Compound  Space group  Method  Result
HgXe$_{3}$  P6$_{3}$/mmc  r²SCAN+D4, averaged at 300 K  average hole effective mass 5.68 m₀
YSeI  Pmmn  r²SCAN, averaged at 300 K  average hole effective mass 0.90 m₀
GeF$_{2}$  P2$_{1}$2$_{1}$2$_{1}$  r²SCAN, averaged at 300 K  average hole effective mass 2.16 m₀
K$_{2}$AgIn$_{3}$Se$_{6}$  C2/c  r²SCAN+rVV10, averaged at 300 K  average hole effective mass 1.27 m₀
Pb$_{2}$YSbO$_{6}$  Fm$\bar{3}$m  r²SCAN, averaged at 300 K  average hole effective mass 1.86 m₀
h-MgO  -  a calculation of effective masses (r²SCAN on HSE06's structure, without spin-orbit coupling)  average hole effective mass 1.07 m₀; electron density-of-states effective mass 0.38 m₀; effective electron mass m$_{n}$* in the direction of lowest mass 0.37 m₀; heaviest principal electron mass 0.42 m₀; interband spacing to the next-higher band at the electron band edge 5.00 eV; hole density-of-states effective mass 1.29 m₀
Tl$_{2}$NiMnO$_{6}$  R$\bar{3}$  r²SCAN+U, averaged at 300 K  average hole effective mass 1.38 m₀
Ba$_{3}$O$_{2}$(O$_{2}$)  I4/mmm  r²SCAN, averaged at 300 K  average hole effective mass 1.06 m₀
Ca3PbSe4  I4/mmm  r²SCAN+rVV10, averaged at 300 K  average hole effective mass 0.21 m₀
PbSn(BO3)2  R-3  r²SCAN+rVV10, averaged at 300 K  average hole effective mass 2.06 m₀
PbAlI$_{5}$  P4/n  r²SCAN+rVV10, averaged at 300 K  average hole effective mass 0.44 m₀
Ag$_{2}$SeO$_{3}$  P31m  r²SCAN, averaged at 300 K  average hole effective mass 1.33 m₀
Ge$_{6}$HBr$_{5}$  P3m1  r²SCAN, averaged at 300 K  average hole effective mass 0.52 m₀
CaPbSb$_{2}$Br$_{4}$  P3m1  r²SCAN+rVV10, averaged at 300 K  average hole effective mass 4.14 m₀
chalcopyrite LiInTe$_{2}$  -  r²SCAN+rVV10, averaged at 300 K  average hole effective mass 0.71 m₀
Rb2TlInBr6  Fm-3m  r²SCAN+rVV10, averaged at 300 K  average hole effective mass 0.58 m₀
KGeAs  P6$_{3}$mc  r²SCAN+rVV10, averaged at 300 K  average hole effective mass 0.37 m₀
MgGa2GeO6  R3  a calculation of effective masses (r²SCAN on HSE06's structure, without spin-orbit coupling)  average hole effective mass 2.84 m₀; electron density-of-states effective mass 0.30 m₀; effective electron mass m$_{n}$* in the direction of lowest mass 0.30 m₀; heaviest principal electron mass 0.30 m₀; interband spacing to the next-higher band at the electron band edge 3.85 eV; hole density-of-states effective mass 8.47 m₀
Ruddlesden-Popper Ba2PbO4  I4/mmm  r²SCAN+rVV10, averaged at 300 K  average hole effective mass 1.97 m₀
K3VO4  I-42m  r²SCAN, averaged at 300 K  average hole effective mass 5.26 m₀
InPO$_{4}$  I4$_{1}$/amd  a calculation of effective masses (r²SCAN on HSE06's structure, without spin-orbit coupling)  average hole effective mass 3.52 m₀; electron density-of-states effective mass 0.37 m₀; effective electron mass m$_{n}$* in the direction of lowest mass 0.35 m₀; heaviest principal electron mass 0.39 m₀; interband spacing to the next-higher band at the electron band edge 1.84 eV; hole density-of-states effective mass 5.41 m₀
CaFeO$_{2}$  P$\bar{4}$2$_{1}$m  r²SCAN, averaged at 300 K  average hole effective mass 2.89 m₀
BiInS3  R3m  r²SCAN, averaged at 300 K  average hole effective mass 1.14 m₀
Sn$_{2}$P$_{2}$S$_{6}$  R$\bar{3}$  r²SCAN+rVV10, averaged at 300 K  average hole effective mass 0.81 m₀